PET-MAD-S 1.6 (machine-learned potential) predicts that Sc₂SeSF₂ in P4mm (superlattice with 1/1 periodicity) has a θD from elastic constants of 461.3 K.

GGA-PBEsol gives Mg2Cd4ZnSe7 in R3m a θD from elastic constants of 202.5 K.

MACE-MPA-0 (machine-learned potential) predicts that Ca₄CdCuO₆ in C2/m has a θD from elastic constants of 437.9 K.

r2SCAN meta-GGA gives Sc₃Te₂Se₂ in C2/m a θD from elastic constants of 297.3 K.

PET-OMat-S (machine-learned potential) predicts that Ag₂HgSiS₄ in Pmn2₁ has a θD from elastic constants of 213.4 K.

PET-OMat-S (machine-learned potential) gives NaCdInS₃ in Cm a θD from elastic constants of 209.6 K.

optB88-vdW predicts that Hf₂Rh₂AsP in P4̄m2 has a θD from elastic constants of 292.8 K.

SOGGA11 gives Ag2Sb in C2/c a θD from elastic constants of 105.4 K.